Simulation summary

Within r2SCAN+rVV10, rhombohedral SrLaRh (space group R-3m, rhombohedral) is found to have a reflectance (450 nm) of 46 %, a reflectance (550 nm) of 45 %, a reflectance (633 nm) of 44 % and a reflectance (650 nm) of 45 %.

TbTl2LiCl6 (space group P21/c, monoclinic) was studied in r2SCAN+rVV10 shifted to the HSE06 gap (remark: 4f levels left out), where its onset of direct absorption at 1 per μm equals 5.35 eV, its calculated onset above band gap equals 0.19 eV, its onset of direct absorption at 10 per μm equals 5.46 eV, its direct absorption at 589 nm equals 0.00 per μm and its efficiency of an ideal solar cell 0.5 μm thick by direct absorption equals 0.0 %.